TaHfW3 (I4mm); SevenNet-l3i5 (machine-learned potential); elastic constant C44: 64.87 GPa; Poisson's ratio (Hill average): 0.392; longitudinal speed of sound in a polycrystal: 4.118 km/s; transverse speed of sound in a polycrystal: 1.736 km/s; elastic Debye temperature: 224.7 K
Mn3SiTe4 (I-42m); PET-OMat-S (machine-learned potential) (remark: not the ground state); elastic constant C44: 13.24 GPa; Poisson's ratio (Hill average): 0.320; longitudinal speed of sound in a polycrystal: 3.262 km/s; transverse speed of sound in a polycrystal: 1.678 km/s; elastic Debye temperature: 176.6 K
Ge2SSe (R-3m); PET-OMAD-S (machine-learned potential); elastic constant C44: 58.73 GPa; Poisson's ratio (Hill average): 0.274; longitudinal speed of sound in a polycrystal: 4.620 km/s; transverse speed of sound in a polycrystal: 2.579 km/s; elastic Debye temperature: 313.6 K
CaYCuAg (F-43m); GGA-PBEsol; elastic constant C44: 31.90 GPa; Drude plasma energy (mean over directions): 5.381 eV; resistivity times mean free path, ρλ (mean over directions): 9.733 10⁻¹⁶ Ω m²; Poisson's ratio (Hill average): 0.304; longitudinal speed of sound in a polycrystal: 4.138 km/s; transverse speed of sound in a polycrystal: 2.196 km/s
Ta5Mn4Fe (P4/mmm); PET-OMat-S (machine-learned potential); elastic constant C44: 82.82 GPa; Poisson's ratio (Hill average): 0.305; longitudinal speed of sound in a polycrystal: 5.116 km/s; transverse speed of sound in a polycrystal: 2.709 km/s; elastic Debye temperature: 371.0 K
BaZnGe (P-6m2); PET-OMat-S (machine-learned potential); elastic constant C44: 21.30 GPa; Poisson's ratio (Hill average): 0.237; longitudinal speed of sound in a polycrystal: 3.632 km/s; transverse speed of sound in a polycrystal: 2.132 km/s; elastic Debye temperature: 230.8 K
CoPt4Ni2Cu (P4mm); PET-OMat-S (machine-learned potential); elastic constant C44: 101.0 GPa; Poisson's ratio (Hill average): 0.319
Ta2Nb3TiC6 (P3m1); MACE-MPA-0 (machine-learned potential); elastic constant C44: 223.9 GPa; Poisson's ratio (Hill average): 0.254; longitudinal speed of sound in a polycrystal: 7.916 km/s; transverse speed of sound in a polycrystal: 4.545 km/s; elastic Debye temperature: 673.0 K